Mg2SiO4 [P1] was studied in an optimally tuned hybrid (PBE-based), where its offset of the lowest direct gap above the band gap, calculated with the optimally tuned hybrid equals 0.07 eV, its tuned short-range Fock exchange fraction α equals 33.2 % and its mean-square spread of the Wannier orbital chosen for optimal tuning equals 2.41 Å². Within DFT (r2SCAN), hexagonal Nb5Si3B [P63/mcm, #193] is found to have an electron-phonon coupling strength of 0.47, a relative contribution of the three lowest phonon branches to λ of 7 %, a superconducting transition temperature of 1.3 K, a T_c (anisotropic) of 1.4 K, a T_c^McMillan of 1.5 K and a Tc (Allen-Dynes) of 1.5 K. Within rVV10, Zr2SnS5Se [P3m1] is found to have an elastic stiffness constant C13 of 12.96 GPa, an elastic stiffness constant C33 of 39.69 GPa, an elastic stiffness constant C44 of 9.78 GPa and a polycrystalline Poisson's ratio ν (Hill average) of 0.250. Within DFT-PBEsol, cubic TaCoCuAl [F-43m, #216] is found to have a G_VRH of 60.46 GPa, a polycrystalline Young's modulus (Hill) of 165.0 GPa, an elastic stiffness constant C11 of 242.7 GPa, an elastic stiffness constant C12 of 183.9 GPa, an elastic stiffness constant C44 of 97.63 GPa and a polycrystalline Poisson's ratio ν (Hill average) of 0.365. Within DFT (r2SCAN), the 189Os Mössbauer parameters of tetragonal Ta6VOs [I4/mmm, #139] is found to have an Os IS (vs. 189Ir source) of -1.27 mm/s. Within DFT (r2SCAN), cubic HfZr3C4 [Pm-3m, #221] is found to have a median phonon energy weighted by contribution to the resistivity at 77 K of 21 meV. C2/m Sc2Si2O7(010) on Fd-3m Si(111), fit 3 was studied in r2SCAN+rVV10 with HSE06 band edges, where its band offset VBM(film) − VBM(substrate) equals -4.20 eV and its band offset CBM(film) − CBM(substrate) equals 1.08 eV. magnetoplumbite-type lead hexaaluminate was studied in hybrid DFT (HSE06), where its calculated smallest direct band-gap energy E_g,dir equals 5.89 eV, its calculated E_g (with SOC) equals 5.17 eV and its calculated minimum direct band gap with spin-orbit coupling equals 5.28 eV. chalcopyrite cadmium germanium phosphide ([001] axis strained uniaxially by -0.5%) was studied in optB88-vdW, where its E_strained − E_unstrained equals 0.094 meV atom⁻¹ and its uniaxial stress (+ tensile, − compressive) equals -0.254 GPa. amorphous aluminum lanthanum zirconium oxide (La/(Al+La+Zr) = 0.38, Zr/(Al+La+Zr) = 0.09) was studied in r2SCAN+rVV10 (remark: a learned potential made the glass), where its ρ equals 4.79 g cm⁻³. Within DFT (r2SCAN), orthorhombic Sr3InAlSi2 [Imm2, #44] is found to have a per-atom electron population of the occupied In(5s) states of 1.2, an occupied In 5s band center relative to the Fermi level of -6.17 eV, a per-atom electron population of the occupied In(5p) states of 2.6, an occupied In 5p band center relative to the Fermi level of -2.51 eV, a per-atom electron population of the occupied Al(3p) states of 2.6 and an occupied Al 3p band center relative to the Fermi level of -2.73 eV. orthorhombic BaRuAl4 [Pmma, #51] was studied in DFT (r2SCAN), where its incompressibility equals 56 GPa. rhombohedral InSnSbSe [R3m, #160] was studied in r2SCAN+rVV10, where its F_vib(50 K) equals 18 meV atom⁻¹, its F_vib(100 K) equals 10 meV atom⁻¹, its F_vib(200 K) equals -20 meV atom⁻¹, its F_vib(298 K) equals -62 meV atom⁻¹, its F_vib(600 K) equals -234 meV atom⁻¹ and its F_vib(1000 K) equals -523 meV atom⁻¹. Within DFT (r2SCAN), a neutral S monovacancy in tetragonal InPS4 [I-4, #82] (under sulfur-rich conditions) is found to have a formation energy E_f of 1.47 eV. hexagonal NdHBr2 [P63/mmc, #194] was studied in r2SCAN+rVV10, where its atomic volume equals 24.0 Å^3/atom. monoclinic Cs4ZrO4 [P21/c, #14] was studied in r2SCAN+rVV10, where its m_h* at 3° from [10−1] equals 5.4 m₀, its m_h* at 3° from [101] equals 9.4 m₀ and its hole effective mass along the b axis equals 20 m₀.